Crystal & Symmetry & System & Method & Remark & Result \\
\hline
Sc$_2$ZrCo & Pnma, No. 62 & - & DFT (r2SCAN) & - & cell volume per atom 20 Å3/atom \\
Rb2MnBr2Cl2 & I4/mmm & 1 + 1 superlattice & PET-OMat-S (machine-learned potential) & not the ground state & C44 4.55 GPa; highest Γ-point phonon frequency of the simulation cell 185.3 cm-1; ν$_H$ 0.306; v$_L$ (polycrystal) 2.870 km s⁻¹; shear sound speed (polycrystalline) 1.518 km s⁻¹; Debye temperature from elastic constants 158.5 K \\
Ta$_4$CuP & P4/mcc, No. 124 & - & DFT (r2SCAN) & - & absorptive part of the interband relative permittivity at 3 eV 18; absorptive part of the interband relative permittivity at 5 eV 11 \\
Ni$_{14}$CuIn & Amm2, No. 38 & - & DFT (r2SCAN) & - & cell volume per atom 11 Å3/atom \\